hybrid DFT (HSE06) predicts that Hg₂CdSeTe₂ [C2] has a cell volume V of 392.1 Å³ and a number of formula units Z of 2. r2SCAN-L gives Al₄NbY [F4̄3m] a cell volume V (24 atoms) of 422.5 Å³ and a volume per atom of 17.60 Å³. PET-OMat-S (machine-learned potential) predicts that Al₂GaNiPd₂Hf₃ [Amm2] has a cell volume V of 303.3 Å³ and a number of formula units Z of 2. hybrid DFT (HSE06) predicts that Ni₄Pd [I4/m] (remark: doubtful: it relaxed to a cell whose proportions differ from the given one's by over 8%) has a cell volume V of 123.3 Å³ and a number of formula units Z of 2. PET-MAD-S 1.6 (machine-learned potential) gives In3GaAs2Sb2 [Cm] a cell volume V of 481.0 Å³ and a number of formula units Z of 2. revTPSS predicts that In₄Ni₁₄MgSbN₄ [P2₁/m] has a cell volume V of 567.4 Å³, a number of formula units Z of 2 and a volume per atom of 11.82 Å³. r2SCAN+rVV10 gives Tl₂LiRb₂Cl₅ [P4/m] a cell volume V (20 atoms) of 546.8 Å³ and a volume per atom of 27.34 Å³. DFT (r2SCAN) predicts that Cu₂Pd₄Ca [I4/mmm] has a cell volume V of 221.5 Å³ and a number of atoms in the cell of 14. r2SCAN+rVV10 predicts that NbTiBaRbO₆ [P4mm] has a cell volume V (10 atoms) of 131.9 Å³. r2SCAN+U predicts that MnPb₂O₄ [P4̄2₁c] has a cell volume V (56 atoms) of 855.7 Å³. PBE0 predicts that stannite Cu2CdSnSe4 [I-42m] has a cell volume V of 396.5 Å³, a number of atoms in the cell of 16 and a volume per atom of 24.78 Å³. PBE+D3(BJ) gives V₂Hf₃Se₆Te₄ [P3m1] a cell volume V of 359.6 Å³ and a number of formula units Z of 1. DFT (r2SCAN) gives Heusler AlNbRu₂ a cell volume V (Z = 4) of 233.1 Å³. DFT (r2SCAN) gives ThNiPb [P63mc] a cell volume V of 433.6 Å³ and a number of formula units Z of 6. PET-MAD-S 1.6 (machine-learned potential) gives AlGaSc₂N₄ [P4/mmm] a cell volume V of 81.84 Å³, a number of formula units Z of 1 and a volume per atom of 10.23 Å³. PET-OMat-S (machine-learned potential) gives Pd₂YCa [P4/mmm] a cell volume V of 88.84 Å³ and a number of formula units Z of 1. DFT (LDA) gives Li3NbS3Se [R3m] a cell volume V (hexagonal axes, Z = 3) of 631.9 Å³. DFT (PBEsol) predicts that Ni₇Mn [Cmmm] has a cell volume V of 169.6 Å³, a number of atoms in the cell of 16 and a volume per atom of 10.60 Å³. r2SCAN+rVV10 gives Bi₂LaSb [P4/mmm] a cell volume V (4 atoms) of 119.7 Å³. r2SCAN+rVV10 gives 1T-NiTe2 [P-3m1] a cell volume V (3 atoms) of 67.86 Å³. DFT (PBEsol) gives zinc-blende gallium arsenide [F4̄3m] a cell volume V of 181.4 Å³ and a number of formula units Z of 4. rev-vdW-DF2 predicts that ZnSnTe₂ [P4mm] has a cell volume V of 122.9 Å³ and a number of atoms in the cell of 4. DFT (r2SCAN) gives CuPd₁₀Sc₁₂Ba₂Sb₁₂S₂ [Pmm2] a cell volume V (39 atoms) of 881.0 Å³ and a volume per atom of 22.59 Å³. PBE+D3(BJ) predicts that Li2O [Fm-3m] has a cell volume V (Z = 4) of 92.78 Å³ and a volume per atom of 7.732 Å³. DFT (r2SCAN) predicts that ZnAg₂SiO₄ [I4̄2m] has a cell volume V (16 atoms) of 204.7 Å³ and a volume per atom of 12.79 Å³. PET-OMat-S (machine-learned potential) gives rutile hafnium oxide a cell volume V of 76.18 Å³ and a number of atoms in the cell of 6. rev-vdW-DF2 gives AlB₂N₃ [P3̄m1] a cell volume V (12 atoms) of 130.7 Å³. DFT (LDA) gives Ti₃Nd₂BaO₁₀ [P2₁/m] (remark: it relaxed far from the starting structure) a cell volume V (Z = 4) of 801.3 Å³ and a volume per atom of 12.52 Å³. DFT (r2SCAN) predicts that GdCdTl [P63mc] has a cell volume V (Z = 2) of 155.1 Å³. DFT (r2SCAN) gives Ta₂GaScO₈ [Cm] a cell volume V of 315.5 Å³ and a number of formula units Z of 2. rev-vdW-DF2 predicts that BiTl₃O₃ [P31m] has a cell volume V of 184.5 Å³ and a number of formula units Z of 1. DFT (r2SCAN) gives Au₈Pd₂Y [C2/m] a cell volume V (Z = 2) of 391.2 Å³ and a volume per atom of 17.78 Å³.